Computed values

| Crystal | Symmetry | Functional | Remark | Result |
|---|---|---|---|---|
| rhombohedral CaFeO6Sb2 | R3 | MACE-MPA-0 (machine-learned potential) | - | conventional cell volume (hexagonal axes, 30 atoms) 410.5 Å³ |
| monoclinic Ga2InP3 | Cc | GGA-PBE | - | conventional cell volume 545.3 Å³; number of atoms in the cell 24 |
| tetragonal ordered Hf0.5Zr0.5N | P4/mmm | GGA-PBEsol | - | conventional cell volume (4 atoms) 46.30 Å³ |
| orthorhombic Li4TaW5 | Cmmm | r²SCAN | - | conventional cell volume (20 atoms) 319.6 Å³ |
| tetragonal CaLuS2 | P4/mmm | GGA-PBEsol | - | conventional cell volume (Z = 1) 80.46 Å³ |
| Fe4SiCl12F4 | F-43m | r2SCAN+U+rVV10 | - | conventional cell volume (84 atoms) 1966 Å³; volume per atom 23.41 Å³ |
| tetragonal CdLi2MgSb2 | P-4m2 | HSE | - | conventional cell volume 147.3 Å³; number of atoms in the cell 6 |
| tetragonal Al5Rh4Zr | P4/mmm | r²SCAN | - | conventional cell volume 143.4 Å³; number of atoms in the cell 10 |
| Ta2O5 | Pmmn | r2SCAN+SOC | - | conventional cell volume (Z = 2) 193.1 Å³ |
| HgZn4SSe4 | R3m | PET-OMAD-S (machine-learned potential) | - | conventional cell volume (hexagonal axes) 686.6 Å³; number of atoms in the cell 30 |
| tetragonal Au2IrMg3 | P4/mmm | r²SCAN | - | conventional cell volume (6 atoms) 98.83 Å³ |
| Ge38Sb7AsI8 | R3 | HSEsol | - | conventional cell volume (hexagonal axes) 3775 Å³; number of formula units Z 3 |
| monoclinic Ca2Fe2N3 | C2/m | r²SCAN | - | conventional cell volume 184.9 Å³; number of atoms in the cell 14 |
| orthorhombic AlAu | Cmmm | r2SCAN+D3(BJ) | - | conventional cell volume (Z = 2) 65.65 Å³; volume per atom 16.41 Å³ |
| γ′-Fe4N | - | PET-OMATPES (a learned potential that was trained on r2SCAN), at its own relaxed structure and not DFT's | - | conventional cell volume (5 atoms) 54.40 Å³; volume per atom 10.88 Å³ |
| orthorhombic AsBiSe3 | Pnma | HSE06+D3 | - | conventional cell volume 494.2 Å³; number of atoms in the cell 20 |
| FeCo3Ni2 | P3m1 | r²SCAN | - | conventional cell volume (6 atoms) 65.12 Å³ |
| tetragonal LaNSr | P4/nmm | SevenNet-0 (machine-learned potential) | doubtful: it relaxed to a cell whose proportions differ from the given one's by over 8% | conventional cell volume 200.0 Å³; number of atoms in the cell 6 |
| orthorhombic Nb6TaTi | Amm2 | HSE | - | conventional cell volume 284.1 Å³; number of atoms in the cell 16 |
| monoclinic MoP4 | C2/c | r²SCAN | - | conventional cell volume 325.8 Å³; number of formula units Z 4 |
| monoclinic Se3V2 | C2/m | rVV10 | - | conventional cell volume (20 atoms) 404.0 Å³ |
| monoclinic AgHgPSe4 | Pc | GGA-PBEsol | - | conventional cell volume (14 atoms) 336.8 Å³; volume per atom 24.06 Å³ |
| tetragonal F4HgRb | I4_1/a | r²SCAN | - | conventional cell volume 409.9 Å³; number of atoms in the cell 24 |
| rhombohedral S2SnZn | R3m | LDA | - | conventional cell volume (hexagonal axes, Z = 3) 271.8 Å³ |
| monoclinic Cl7SeV3 | Cm | r2SCAN+U+rVV10 | - | conventional cell volume 499.0 Å³; number of atoms in the cell 22; volume per atom 22.68 Å³ |
| AuGaSe2 | C2/m | GGA-PBEsol | - | conventional cell volume (Z = 2) 186.8 Å³ |
| monoclinic KMoO7P2 | P2_1/c | r2SCAN+U | - | conventional cell volume 622.2 Å³; number of formula units Z 4; volume per atom 14.14 Å³ |
| zinc-blende AlP | - | PBEsol+D3(BJ) | - | conventional cell volume (Z = 4) 161.9 Å³ |
| rhombohedral F6WZn | R-3 | PW91 | - | conventional cell volume (hexagonal axes) 340.8 Å³; number of formula units Z 3 |
| Cu2WSe4 | I-42m | optB86b-vdW | - | conventional cell volume (14 atoms) 330.0 Å³ |
| hexagonal Cd3Sc | P6_3/mmc | r²SCAN | - | conventional cell volume 168.7 Å³; number of atoms in the cell 8; volume per atom 21.09 Å³ |
| trigonal Co8NbTaW2 | P3m1 | GGA-PBEsol | - | conventional cell volume 142.9 Å³; number of atoms in the cell 12; volume per atom 11.91 Å³ |